Computed values

crystal; symmetry; system; method; remark; total energy with respect to the Fmm2 configuration with 57% unlike-atom pairs [meV per atom]
Ir₃Rh₃Pt₂Al₈; Fmm2; Fmm2 order with 43% unlike pairs; rev-vdW-DF2; doubtful: it includes the strain energy of another functional's geometry; -2.124